Calculated properties

With vdW-DF3-opt2, we obtain for Y2AsBr2 (P63/mmc) a unit cell volume of 278.9 Å³ and a number of atoms in the cell of 10.
Calculations on ScAg2Zn (Fm-3m) with r²SCAN yield a unit cell volume (16 atoms) of 278.2 Å³.
With MACE-MPA-0 (machine-learned potential), we obtain for Eu2Mg2SiGe (Pmc2_1) a unit cell volume (12 atoms) of 293.2 Å³.
Calculations on KFeSi2O6 (P1) with r2SCAN+U yield a unit cell volume (Z = 2) of 297.2 Å³.
With MACE-MPA-0 (machine-learned potential), we obtain for Cs2CdGeS3O (P1) a unit cell volume (Z = 1) of 237.8 Å³.
With rMS-RPBEl, we obtain for Ta4ZrVN6 (P-6) a unit cell volume of 136.0 Å³ and a number of formula units Z of 1.
Calculations on face-centered cubic Pt with LAK yield a unit cell volume of 64.22 Å³ and a number of atoms in the cell of 4.
Calculations on cubic K2ReBr6 with CHGNet 0.3.0 (machine-learned potential) (remark: not the ground state) yield a unit cell volume of 1192 Å³ and a number of atoms in the cell of 36.
With PET-OMat-S (machine-learned potential), we obtain for La5As4P (I4/mmm) a unit cell volume of 586.2 Å³ and a number of atoms in the cell of 20.
With SevenNet-l3i5 (machine-learned potential), we obtain for CaNiAgGe (P4/nmm) a unit cell volume (8 atoms) of 160.1 Å³ and a volume per atom of 20.01 Å³.
With r2SCAN+SOC, we obtain for LaZnSi (P-6m2) a unit cell volume (3 atoms) of 67.82 Å³.
With GGA-PBEsol, we obtain for ScGaN2 (Pmn2_1) a unit cell volume of 101.9 Å³ and a number of atoms in the cell of 8.
With PET-OMat-S (machine-learned potential), we obtain for CaZn3S3Se (P3m1) a unit cell volume of 188.6 Å³ and a number of atoms in the cell of 8.
Calculations on MoBiF6 (R-3) with GGA-PBEsol yield a unit cell volume (hexagonal axes, 24 atoms) of 400.0 Å³ and a volume per atom of 16.67 Å³.
Calculations on La2Ir (P4_2/mnm) with r²SCAN yield a unit cell volume of 202.7 Å³ and a number of atoms in the cell of 6.
With r²SCAN, we obtain for CaRhBN (P4/nmm) a unit cell volume (Z = 2) of 103.7 Å³ and a volume per atom of 12.96 Å³.
Calculations on CoPdAg2In (P3m1) with HSE yield a unit cell volume of 93.44 Å³, a number of formula units Z of 1 and a volume per atom of 18.69 Å³.
Calculations on W (P6_3/mmc) with HSE yield a unit cell volume of 32.42 Å³ and a number of atoms in the cell of 2.
With r²SCAN, we obtain for La2Co2Sn (R-3m) a unit cell volume (hexagonal axes, Z = 3) of 434.1 Å³ and a volume per atom of 28.94 Å³.
With PET-OMAD-S (machine-learned potential), we obtain for SrMgAu2Ga2 (P-3m1) a unit cell volume (Z = 1) of 125.2 Å³.
Calculations on Fe5PtCoNi3 (P4mm) with GGA-PBEsol yield a unit cell volume (10 atoms) of 113.8 Å³.
Calculations on Zn4Se2TeS (I-42m) with r²SCAN yield a unit cell volume (16 atoms) of 371.5 Å³ and a volume per atom of 23.22 Å³.
Calculations on La2ZnPtO6 (R-3) with r²SCAN yield a unit cell volume (hexagonal axes) of 375.6 Å³ and a number of formula units Z of 3.
With r2SCAN+D3(BJ), we obtain for C6H9BrN2S2 (C2/c) a unit cell volume of 1803 Å³ and a number of formula units Z of 8.
Calculations on Co8Ge13Te11 (P1) with r²SCAN yield a unit cell volume of 657.9 Å³ and a number of atoms in the cell of 32.
With GGA-PBEsol, we obtain for Ti3WNi2 (P4/mmm) a unit cell volume (6 atoms) of 83.87 Å³ and a volume per atom of 13.98 Å³.
With r2SCAN+U, we obtain for Ba3Ni2Tc2O12 (P-4m2) a unit cell volume (Z = 1) of 250.2 Å³.
With GGA-PBEsol, we obtain for CSi2 (I-4m2) a unit cell volume of 154.4 Å³ and a number of atoms in the cell of 12.
Calculations on KAgGeCl6 (F-43m) with vdW-DF yield a unit cell volume (36 atoms) of 928.6 Å³ and a volume per atom of 25.79 Å³.
With EAM (force field), we obtain for NiCu3Al (R3m) a unit cell volume (hexagonal axes) of 188.6 Å³ and a number of atoms in the cell of 15.
Calculations on Ni2P (P-62m) with r²SCAN yield a unit cell volume of 98.00 Å³ and a number of atoms in the cell of 9.
With r2SCAN+rVV10, we obtain for HfS2 (P6_3/mmc) a unit cell volume of 133.9 Å³ and a number of formula units Z of 2.